DFT results

tetragonal SZr$_3$ [I$\bar{4}$, no. 82] was studied in r2SCAN, where its N_4d(E$_F$) of Zr in states/(eV·Zr atom) equals 0.80 and its N_3p(E$_F$) of S in states/(eV·S atom) equals 0.078.

Within r2SCAN, orthorhombic Ge$_{12}$La$_4$Ni$_3$ [Pmm2, no. 25] is found to have a N_5d(E$_F$) of La in states/(eV·La atom) of 0.41, a N_4f(E$_F$) of La in states/(eV·La atom) of 0.059, a N_3d(E$_F$) of Ni in states/(eV·Ni atom) of 0.32, a N_4s(E$_F$) of Ge in states/(eV·Ge atom) of 0.020 and a N_4p(E$_F$) of Ge in states/(eV·Ge atom) of 0.18.

orthorhombic BiLa$_3$Ru [Pnma, no. 62] was studied in r2SCAN+rVV10, where its N_5d(E$_F$) of La in states/(eV·La atom) equals 0.67, its N_4f(E$_F$) of La in states/(eV·La atom) equals 0.052, its N_4d(E$_F$) of Ru in states/(eV·Ru atom) equals 0.15, its N_6s(E$_F$) of Bi in states/(eV·Bi atom) equals 0.014 and its N_6p(E$_F$) of Bi in states/(eV·Bi atom) equals 0.14.

cubic C$_6$Mn$_{22}$Si [Fm$\bar{3}$m, no. 225] was studied in r2SCAN, where its N_3d(E$_F$) of Mn in states/(eV·Mn atom) equals 0.81, its N_3p(E$_F$) of Si in states/(eV·Si atom) equals 0.20 and its N_2p(E$_F$) of C in states/(eV·C atom) equals 0.12.

Within r2SCAN, tetragonal Al$_4$La$_2$Pt$_3$Sn [P$\bar{4}$m2, no. 115] is found to have a N_5d(E$_F$) of La in states/(eV·La atom) of 0.96, a N_4f(E$_F$) of La in states/(eV·La atom) of 0.087, a N_5d(E$_F$) of Pt in states/(eV·Pt atom) of 0.24, a N_3p(E$_F$) of Al in states/(eV·Al atom) of 0.48, a N_5s(E$_F$) of Sn in states/(eV·Sn atom) of 0.039 and a N_5p(E$_F$) of Sn in states/(eV·Sn atom) of 0.23.

orthorhombic Cu$_5$Pd$_6$V [Cmmm, no. 65] was studied in r2SCAN, where its N_3d(E$_F$) of V in states/(eV·V atom) equals 1.66, its N_4d(E$_F$) of Pd in states/(eV·Pd atom) equals 0.30 and its N_3d(E$_F$) of Cu in states/(eV·Cu atom) equals 0.16.

monoclinic CoGe$_3$Sc$_2$ [Cm, no. 8] was studied in r2SCAN, where its N_3d(E$_F$) of Sc in states/(eV·Sc atom) equals 0.64, its N_3d(E$_F$) of Co in states/(eV·Co atom) equals 0.69, its N_4s(E$_F$) of Ge in states/(eV·Ge atom) equals 0.033 and its N_4p(E$_F$) of Ge in states/(eV·Ge atom) equals 0.21.

Within r2SCAN, cubic Li$_2$TlY [Fm$\bar{3}$m, no. 225] is found to have a N_4d(E$_F$) of Y in states/(eV·Y atom) of 0.65, a N_6s(E$_F$) of Tl in states/(eV·Tl atom) of 0.002 and a N_6p(E$_F$) of Tl in states/(eV·Tl atom) of 0.056.

orthorhombic CaGaMg$_2$ [Cmcm, no. 63] was studied in r2SCAN, where its N_3d(E$_F$) of Ca in states/(eV·Ca atom) equals 0.57, its N_4s(E$_F$) of Ga in states/(eV·Ga atom) equals 0.021 and its N_4p(E$_F$) of Ga in states/(eV·Ga atom) equals 0.77.